Calculations on As on Ge's site in Ca2Ge in Fm-3m (in the growth that favours it most) with r²SCAN with HSE06 band edges yield a formation energy (charge +1, Fermi level at VBM) of -1.02 eV and a formation energy (charge 0, Fermi level at VBM) of -0.02 eV.

Calculations on $\mathrm{S_{F}}$ in α-GaF$_3$ (in the growth that favours it most) with r²SCAN with HSE06 band edges (remark: further charges may be stable) yield a formation energy (charge +3, Fermi level at VBM) of -6.51 eV, a formation energy (charge +2, Fermi level at VBM) of -3.75 eV, a formation energy (charge +1, Fermi level at VBM) of -1.31 eV, a formation energy (charge 0, Fermi level at VBM) of 2.40 eV and a formation energy (charge -1, Fermi level at VBM) of 8.02 eV.

Calculations on $\mathrm{Li_{Hg}}$ in MgHgSi$_2$P$_4$ in I$\bar{4}$ (in the growth that favours it most) with r²SCAN with HSE06 band edges yield a formation energy (charge +1, Fermi level at VBM) of 1.80 eV, a formation energy (charge 0, Fermi level at VBM) of 1.35 eV and a formation energy (charge -1, Fermi level at VBM) of 1.40 eV.

Calculations on N vacancy in ZnC6H2O4N2·2H2O in P-1 (in equilibrium with the phases into which the crystal would decompose) with r²SCAN+rVV10 with HSE06 band edges (remark: further charges may be stable) yield a formation energy (charge 0, Fermi level at VBM) of 2.02 eV and a formation energy (charge -1, Fermi level at VBM) of 4.35 eV.

Calculations on $\mathrm{H_{i}}$ in CaGa$_2$S$_4$ in Fddd (in the growth that favours it most) with r²SCAN with HSE06 band edges yield a formation energy (charge +1, Fermi level at VBM) of -0.16 eV, a formation energy (charge 0, Fermi level at VBM) of 2.73 eV and a formation energy (charge -1, Fermi level at VBM) of 3.87 eV.

With r²SCAN with HSE06 band edges, we obtain for N_O in SrHfSi3O9 in P-6c2 (site 6k at 0.42 0.29 0.25, in the growth that favours it most) (remark: further charges may be stable) a formation energy (charge 0, Fermi level at VBM) of 2.43 eV and a formation energy (charge -1, Fermi level at VBM) of 5.12 eV.

With r²SCAN with HSE06 band edges, we obtain for Al on Zr's site in HfZrO4 in P-1 (in the growth that favours it most) a formation energy (charge +1, Fermi level at VBM) of 1.70 eV, a formation energy (charge 0, Fermi level at VBM) of 2.67 eV and a formation energy (charge -1, Fermi level at VBM) of 3.87 eV.

With r²SCAN with HSE06 band edges, we obtain for $\mathrm{Al_{Cu}}$ in Cu$_2$Al$_2$SeS$_3$ in C2 (in the growth that favours it most) a formation energy (charge +2, Fermi level at VBM) of -0.95 eV, a formation energy (charge +1, Fermi level at VBM) of 0.97 eV, a formation energy (charge 0, Fermi level at VBM) of 2.49 eV, a formation energy (charge -1, Fermi level at VBM) of 5.46 eV, a formation energy (charge -2, Fermi level at VBM) of 8.13 eV and a formation energy (charge -3, Fermi level at VBM) of 11.86 eV.

With r²SCAN with HSE06 band edges, we obtain for interstitial H in BeGeAs2 in I-42d (in the growth that favours it most) a formation energy (charge +1, Fermi level at VBM) of 1.47 eV and a formation energy (charge -1, Fermi level at VBM) of 3.20 eV.

With r²SCAN with HSE06 band edges, we obtain for $\mathrm{V_{P}}$ in Ga$_7$AlP$_8$ in F$\bar{4}$3m (site 16e at 0.88 0.88 0.88, in the growth that favours it most) (remark: further charges may be stable) a formation energy (charge +3, Fermi level at VBM) of 1.22 eV, a formation energy (charge +2, Fermi level at VBM) of 1.48 eV, a formation energy (charge +1, Fermi level at VBM) of 1.62 eV, a formation energy (charge 0, Fermi level at VBM) of 2.84 eV, a formation energy (charge -1, Fermi level at VBM) of 4.17 eV and a formation energy (charge -2, Fermi level at VBM) of 6.06 eV.

With r²SCAN with HSE06 band edges, we obtain for $\mathrm{Fe_{Zr}}$ in polar orthorhombic ZrO$_2$ (in the growth that favours it most) a formation energy (charge +4, Fermi level at VBM) of 0.02 eV, a formation energy (charge +3, Fermi level at VBM) of 0.01 eV, a formation energy (charge 0, Fermi level at VBM) of 2.07 eV, a formation energy (charge -1, Fermi level at VBM) of 3.46 eV and a formation energy (charge -2, Fermi level at VBM) of 7.04 eV.

Calculations on $\mathrm{H_{i}}$ in orthorhombic Y$_2$TiO$_5$ in Pnma (in the growth that favours it most) with r²SCAN with HSE06 band edges yield a formation energy (charge +1, Fermi level at VBM) of -2.00 eV and a formation energy (charge -1, Fermi level at VBM) of 5.24 eV.